cubic MgRhIn2 in Fm-3m by r2SCAN => volumetric mass density 8.13 g/cm^3, energy relative to the most stable decomposition products 165 meV/atom, cohesive energy 3.24 eV atom⁻¹, DOS(EF) 0.34 per eV per atom
In2AlP3 in I4/mmm by r2SCAN => volumetric mass density 5.015 g/cm^3, nearest-neighbor distance averaged over all atoms 2.609 Å, unit-cell edge length a 3.793 Å, lattice parameter c 16.09 Å, mean distance d_avg of the 6 nearest atoms from the P site 2.684 Å